[r²SCAN+rVV10] Ca2NiSi (R3m): computed band gap = 0.0 eV
[hybrid DFT (HSE06)] Na3AuTe2 (R-3c): computed band gap = 2.8 eV
[hybrid DFT (HSE06)] K2Li3FeO4 (P21/c): computed band gap = 4.6 eV
[hybrid DFT (HSE06)] monoclinic La3 O12 Ru1 Sr3 Zn2 (No. 8): computed band gap = 1.9 eV